First-principles data

Task: estimate the PW91 result for C3 Pb1 Si2 in P3m1, no. 156.
Answer: unit cell volume 79.47 Å³ and number of formula units Z 1

Q: What does DFT (LDA) give for Ag3 I1 S1 in R3, no. 146?
A: The unit cell volume (hexagonal axes, Z = 3) is 318.8 Å³.

Task: estimate the HISS result for GdO2 in Fm-3m.
Answer: unit cell volume (Z = 4) 163.0 Å³

Task: estimate the vdW-DF2 result for Li3NbO4 in I4/mmm.
Answer: unit cell volume 156.4 Å³, number of atoms in the cell 16 and volume per atom 9.777 Å³